Compound, Space group, Case, Method, Remark, Result
(10-10) MnCoGe surface, "P6₃/mmc, #194", 3.5 Å film, LDA, -, work function 5.0 eV
hcp Ni, P63/mmc, -, MACE-MPA-0 (machine-learned potential), -, lowest optical phonon at the zone centre (negative if imaginary) 135.1 cm⁻¹
MnPa2S6, Pnnm, -, r²SCAN+rVV10 shifted to the HSE06 gap, -, refractive index at 589 nm (along a) 3.54; refractive index at 589 nm (along b) 3.68; refractive index at 589 nm (along c) 4.06
MgHfTeO₆, "P312, #149", -, HSE06, -, calculated band gap 5.1 eV
La2Pt4GeSi3, P-4m2, -, r²SCAN, -, quadrupole coupling size (Ge) 38.5 MHz; highest NQR line (Ge) 6.42 MHz
Sn8Sb4Te3, C2/m, -, r²SCAN+rVV10, -, plasma frequency 3.69 eV; rms Fermi velocity 6.24 ×10⁵ m/s; resistivity times mean free path 24.7 ×10⁻¹⁶ Ω m²; lowest plasma frequency 3.27 eV; highest plasma frequency 4.15 eV; resistivity times mean free path along best axis 20.4 ×10⁻¹⁶ Ω m²
gallium selenide (0001) [P6₃/mmc]/rhombohedral GST124(0001) junction, -, -, r²SCAN+rVV10, -, work of separation 0.226 J/m²; shortest distance across 3.76 Å; interface dipole -0.0201 eV
Ca₆Sn₂O, "P-3m1, #164", -, HSE06, -, mean electron mass 0.21 m_e
LaCu2AlGe, P4/nmm, -, r²SCAN, -, permittivity at 633 nm (ε1) 0.57; permittivity at 633 nm (ε2) 15
SrCu₂Sb₂, "P4/nmm, #129", 121Sb Mössbauer parameters, r²SCAN, -, mean isomer shift against InSb 0.28 mm/s
Sr₂FeAlO₆, "P4/mmm, #123", -, r²SCAN+U, -, site moments (Fe) 3.17 μB
CrGe₄, "C2, #5", -, r²SCAN, -, largest atomic moment 2.69 μB; magnetisation 0.00 T; size of the spin polarisation at Fermi level 0.00 %; lead of parallel spins over the best other order -19.9 meV per magnetic atom
MnGeO3, Pnma, -, r²SCAN, -, net moment 0.0 μB/atom
Mg3RhIn, Cmcm, -, r²SCAN, -, nearest neighbours (Rh–In) 2.64 Å; nearest neighbours (Mg–Rh) 2.70 Å
amorphous La₁₈.₁₈Si₁₈.₁₈O₆₃.₆₄, -, Ba dopant on a La site (Ba_La), HSE06, this method failed its lab check; a learned potential made the glass, standard deviation over sites of the transition level above valence band (0/-1) 0.31 eV
InGeF₃, "Cm, #8", -, r²SCAN+rVV10, -, energy above hull 231 meV/atom; cohesive energy 3.91 eV/atom; density 4.15 g/cm³
YNi2Cu4, I4/mmm, on the lattice of YNi2Zn4, HSE06, -, density of states within about 0.2 eV of the Fermi level 0.356 states/eV per atom
(0001) Ba₂Mn₂Sb₂O surface, "P6₃/mmc, #194", "BaO termination above Mn, from the bulk band edges", HSE06, -, surface electron affinity 0.7 eV
LaNiPdSn₂, "P4/nmm, #129", -, r²SCAN, -, unscreened plasma energy of free electrons 4.47 eV; least unscreened plasma energy over polarisations 3.38 eV; lowest plasmon 12.70 eV; plasmonic quality −ε1/ε2 at 633 nm 0.32; sunlight absorbed by an opaque piece 43 %; daylight through a 10 nm film 40 %
Sr₃Zn₄Si₂, "C2/m, #12", +2.25% biaxial strain in the (001) plane, SevenNet-0 (machine-learned potential), -, "energy relative to the unstrained cell 4.743 meV/atom; mean in-plane stress, positive in tension 1.327 GPa"
Li₂CoRh₂O₆, "C2/m, #12", -, r²SCAN+U, -, energy above hull 49 meV/atom; density 5.80 g/cm³
MgZn₃Se₄, "P-43m, #215", -, GGA-PBEsol, -, mean electron mass 0.11 m_e
Mg₄Al₁₁O₂₀, "R-3m, #166", -, r²SCAN, -, calculated band gap 1.0 eV
CoGa₂Al₆, "P-62m, #189", -, r²SCAN, -, calculated band gap 0.0 eV